Calculated properties

## OsSbS (P21/c)
DFT (PBEsol) results
remark: without LO-TO splitting
ω<sub>max</sub>(Γ): 443 cm^-1